{"formula": "ordered Ta₀.₅Nb₀.₅Pt", "sg": "Cmmm", "xc": "r2SCAN meta-GGA", "superconducting transition temperature for μ* = 0.10 [K]": 0.21, "superconducting transition temperature for μ* = 0.16 [K]": 0.00}
{"formula": "YRh4Si2", "sg": "Pnma", "xc": "DFT (PBEsol)", "superconducting transition temperature for μ* = 0.10 [K]": 0.00, "superconducting transition temperature for μ* = 0.16 [K]": 0.00}
{"formula": "PdTeI", "sg": "P4₂/mmc", "xc": "PBEsol + SOC", "superconducting transition temperature for μ* = 0.10 [K]": 0.76, "superconducting transition temperature for μ* = 0.16 [K]": 0.19}
{"formula": "Y2Cu2Te", "sg": "P-6m2", "xc": "PBEsol + SOC", "superconducting transition temperature for μ* = 0.10 [K]": 0.41, "superconducting transition temperature for μ* = 0.16 [K]": 0.00}
{"formula": "HfTi₂N", "sg": "Cmmm", "xc": "PBEsol + SOC", "superconducting transition temperature for μ* = 0.10 [K]": 0.00, "superconducting transition temperature for μ* = 0.16 [K]": 0.00}
{"formula": "La₂Au₃GaAl₄", "sg": "P4̄m2", "xc": "r2SCAN meta-GGA", "superconducting transition temperature for μ* = 0.10 [K]": 0.28, "superconducting transition temperature for μ* = 0.16 [K]": 0.00}